Simulation summary

Task: estimate the PBE result for orthorhombic NbTa [No. 65].
Answer: cell volume V 72.96 Å³ and number of formula units Z 2

Q: What does MACE-MPA-0 (machine-learned potential) give for tetragonal Ni4PdPt3 [No. 99]?
A: The volume of the conventional unit cell (Z = 1) is 107.1 Å³ and the volume per atom is 13.39 Å³.

Task: estimate the HSE06 result for orthorhombic PtIrTaTiGe2 [No. 26].
Answer: conventional cell volume (12 atoms) 184.4 Å³ and volume per atom 15.37 Å³

Task: estimate the HSE06+D3 result for In2SbAs [I-42d].
Answer: cell volume V 483.2 Å³ and number of atoms in the cell 16

Task: estimate the SevenNet-0 (machine-learned potential) result for cubic platinum monogermanide [No. 198].
Answer: unit cell volume (Z = 4) 133.5 Å³ and volume per atom 16.69 Å³

Q: What does r2SCAN give for SrCaCl3 [Cmmm]?
A: The unit cell volume (Z = 4) is 623.6 Å³.

Q: What does r2SCAN give for tetragonal Li2RbTeF [No. 123]?
A: The unit cell volume (5 atoms) is 117.9 Å³.

Task: estimate the rVV10 result for hexagonal Cu2Th [No. 191].
Answer: unit cell volume 59.76 Å³ and number of formula units Z 1

Q: What does PBEsol give for cubic Cd4Te3S [No. 215]?
A: The unit cell volume is 252.7 Å³ and the number of atoms in the cell is 8.

Q: What does PBE give for tetragonal Ru2CaSrO6 [No. 123]?
A: The volume of the conventional unit cell is 122.9 Å³ and the number of atoms in the cell is 10.

Task: estimate the r2SCAN result for monoclinic Zn3GeO5 [No. 9].
Answer: unit cell volume (Z = 4) 465.5 Å³ and volume per atom 12.93 Å³

Task: estimate the r2SCAN result for trigonal tetracobalt nitride [No. 164].
Answer: unit-cell volume 49.15 Å³, number of atoms in the cell 5 and volume per atom 9.830 Å³